DFT results

With r2SCAN with HSE06 band edges, we obtain for Ba-site K (K(Ba)) in Ba2SrSeO6 in Fm-3m, cubic (remark: further charges may be stable) an emission linewidth at 300 K for electron capture by the 0 charge state of 0.70 eV. With r2SCAN, we obtain for La5CoZn2 in Pbam, orthorhombic an unscreened intraband plasma energy of 2.30 eV, an unscreened plasma energy (minimum over polarisation directions) of 1.76 eV, a first (lowest) plasmon energy of 11.22 eV, a −Re(ε)/Im(ε) at a wavelength of 633 nm of 0.21, an absorptance averaged over the solar spectrum in the opaque limit of 39 % and a luminous transmittance T_lum for a 10 nm thin film of 21 %. Calculations on Ga7Te10 in R32 (at 300 K) with r2SCAN+rVV10 yield a lattice thermal conductivity κ_L of 1.2 W/mK, an isotopically pure lattice thermal conductivity of 1.2 W/mK, a lattice thermal conductivity including grain-boundary scattering (100 nm grains) of 0.65 W/mK, a lattice heat diffusivity of 0.96 mm²/s, a C_V per unit volume of 1.27 MJ/(m³ K) and a specific-heat-weighted anharmonic phonon linewidth in percent of frequency of 1.1. With r2SCAN, we obtain for SrAuZn2In in Imm2, orthorhombic a shortest Au–Zn bond length of 2.57 Å, a shortest Zn–In bond length of 2.68 Å, a first-neighbor distance r(Zn–Zn) of 2.69 Å and a shortest Sr–Au bond length of 3.34 Å. With r2SCAN, we obtain for the (100) facet of CsPb26HSe26 in Fm-3m, cubic a surface ionization energy of 4.75 eV. Calculations on holes in the valence band of rock-salt lanthanum monophosphide with r2SCAN + SOC (remark: The undoped crystal's own electrons and holes change the coefficient by 10 μV/K or more up to 10¹⁹ per cm³ at 300 K, up to 10²⁰ at 600 K and up to 10²⁰ at 900 K, and the second set's often at heavier doping and lower temperature too. Those values, of which some even have their sign reversed, hang on the gap, and on giving electrons and holes the same relaxation time. r2SCAN usually makes a gap too narrow. HSE06 gives these bands a gap of 0.07 eV) yield a maximum power factor divided by relaxation time at 300 K with a Seebeck coefficient magnitude of at least 100 μV/K of 12 ×10¹⁰ W/(m K² s). Calculations on BaAgGaF6 in P312, trigonal with r2SCAN yield an average net Bader charge per Ag atom of 0.77 e, an average net Bader charge per Ba atom of 1.77 e, an average net Bader charge per Ga atom of 2.20 e and an average net Bader charge per F atom of -0.79 e. With PBEsol, we obtain for dicalcium stannate in Pbam, orthorhombic an electron effective mass of 0.37 mₑ. With PBEsol, we obtain for Sr2Pd2Al in Fdd2, orthorhombic an average DOS within approximately ±0.2 eV of the Fermi level of 0.535 states/eV per atom. With HSE06, we obtain for SrTe3 in P-421m, tetragonal a unit-cell parameter a of 7.874 Å, a lattice parameter c of 4.277 Å, a density of 5.891 g/cm3, a mean NN distance of 2.971 Å, a minimum first-shell distance around Sr of 3.531 Å and a maximum first-shell Sr–neighbour separation r_max of 4.277 Å. Calculations on antimony monohydride in C2/m, monoclinic with r2SCAN shifted to the HSE06 gap + SOC yield a computed absorption onset relative to the band gap of 0.54 eV, an energy at which direct absorption first reaches 10 per micrometre of 2.31 eV, a direct contribution to the absorption coefficient at 589 nm of 1.6 per μm and an ideal solar conversion efficiency of a 0.5 micron thick PV cell without phonon-assisted absorption of 14.4 %. Calculations on Ba2Sc2Sn2O in I4/mmm with r2SCAN yield a 5d-projected local density of states at the Fermi level per eV per barium atom of 0.003, a 3d-projected local density of states at the Fermi level per eV per scandium atom of 0.014, a 5s-projected local density of states at the Fermi level per eV per tin atom of 0.00, a 5p-projected local density of states at the Fermi level per eV per tin atom of 0.008 and a 2p-projected local density of states at the Fermi level per eV per oxygen atom of 0.001. Calculations on TbFe6Ge6 in Cmcm, orthorhombic with r2SCAN yield a Ge 4p electron count per atom (filled states) of 2.9 and a Ge 4p-band center vs. E_F (occupied states) of -4.07 eV. With r2SCAN, we obtain for CrMnFeGa in F-43m, cubic a D(E_F) of 0.62 per eV per atom. With r2SCAN, we obtain for YTiAsO in P4/nmm, tetragonal a luminous transmittance T_lum for a 10 nm thin film of 60 %, a width of the hyperbolic frequency range of 0.92 eV and a mean imaginary part of the interband dielectric function from 800 to 2500 nm of 4.1. With r2SCAN+U, we obtain for CrVAsO6 in P42nm, tetragonal a splitting between the top valence band and the next same-spin band of 0.36 eV.